Simulation summary

Task: estimate the PBEsol result for silver tetraiodocadmate (Ag2CdI4) (P-42m).
Answer: unit cell volume (Z = 1) 252.9 Å³ and volume per atom 36.12 Å³

Q: What does r2SCAN give for Ti2B2N (R-3m)?
A: The unit cell volume (hexagonal axes, 15 atoms) is 134.1 Å³.

Task: estimate the PBEsol result for CoRuGeSi (Pmn2_1).
Answer: volume of the conventional unit cell (8 atoms) 104.2 Å³

Q: What does SevenNet-l3i5 (machine-learned potential) give for Pd2HfSr (P4/mmm)?
A: The volume of the unit cell (Z = 1) is 87.56 Å³.

Task: estimate the SevenNet-l3i5 (machine-learned potential) result for CdZn3S4 (Amm2).
Answer: cell volume V (16 atoms) 363.9 Å³

Task: estimate the PET-OMAD-S (machine-learned potential) result for gallium(III) antimonide (GaSb).
Answer: cell volume (Z = 4) 228.1 Å³

Task: estimate the r²SCAN+rVV10 result for ordered Hf0.5Ti1.5S3 (R-3).
Answer: unit cell volume (hexagonal axes, 30 atoms) 546.0 Å³

Task: estimate the PBEsol result for ZnAl2S2TeSe (P1).
Answer: unit cell volume 165.2 Å³ and number of atoms in the cell 7

Q: What does HSE06 give for iron(III) vanadate (FeVO4) (F222)?
A: The volume of the conventional unit cell (Z = 4) is 262.2 Å³.

Q: What does PET-MAD-S 1.6+D3(BJ) (machine-learned potential) give for Zn4SeS3F4 (P1)?
A: The cell volume is 230.3 Å³ and the number of atoms in the cell is 12.

Q: What does LDA give for Zn3CdSe2STe (Cm)?
A: The unit cell volume (16 atoms) is 378.8 Å³ and the volume per atom is 23.67 Å³.

Task: estimate the LDA result for RuSi2 (Fm-3m).
Answer: unit cell volume (12 atoms) 177.5 Å³

Task: estimate the HSE06 result for SnAuCu (I4/mmm).
Answer: cell volume V (12 atoms) 219.1 Å³

Task: estimate the PET-OMat-S (machine-learned potential) result for Y2Se2S (P-1).
Answer: cell volume 280.4 Å³ and number of atoms in the cell 10

Task: estimate the r2SCAN result for CdTi2N (P6_3/mmc).
Answer: volume of the conventional unit cell (8 atoms) 114.1 Å³

Task: estimate the PET-OMat-S+D3(BJ) (machine-learned potential) result for BiLaKCsSe4 (P2/m).
Answer: conventional cell volume (8 atoms) 264.3 Å³ and volume per atom 33.03 Å³